DFT results

We ran PET-MAD-S 1.6 (machine-learned potential) on Mg7Bi2 in P-31m and found that its cell volume is 219.8 Å³ and its number of formula units Z is 1. We ran Stillinger-Weber (force field) on sphalerite-type CdSe and found that its unit cell volume (8 atoms) is 221.5 Å³. When BaZn3(NH2)3ClF4 in P1 is calculated with r²SCAN, the unit cell volume (18 atoms) is 238.1 Å³ and the volume per atom is 13.23 Å³. When Li5RhO4 in C2/m is calculated with r²SCAN, the cell volume V (Z = 2) is 197.5 Å³ and the volume per atom is 9.876 Å³. When MgPdO3 in R-3 is calculated with r2SCAN+rVV10, the volume of the unit cell (hexagonal axes, 30 atoms) is 312.3 Å³ and the volume per atom is 10.41 Å³. We ran r2SCAN+rVV10 on Zn2NiO3 in P-3m1 and found that its unit cell volume is 56.47 Å³, its number of atoms in the cell is 6 and its volume per atom is 9.411 Å³. When Ga4AlAs2Sb3 in Imm2 is calculated with LDA, the conventional cell volume is 510.6 Å³ and the number of formula units Z is 2. When Li4Pt5O12 in P-1 is calculated with r²SCAN, the unit cell volume is 472.1 Å³, the number of atoms in the cell is 42 and the volume per atom is 11.24 Å³. We ran r²SCAN on PrMg2Ni in Cmcm and found that its cell volume V is 350.2 Å³, its number of formula units Z is 4 and its volume per atom is 21.89 Å³. When millerite (NiS) is calculated with r2SCAN+rVV10, the unit cell volume (hexagonal axes) is 242.1 Å³ and the number of atoms in the cell is 18. We ran GGA-PBE on Te in Pm-3m and found that its unit cell volume is 32.71 Å³ and its number of atoms in the cell is 1. When Li6O(AsO4)Cl in F-43m is calculated with r²SCAN, the volume of the conventional unit cell is 586.6 Å³, the number of formula units Z is 4 and the volume per atom is 11.28 Å³.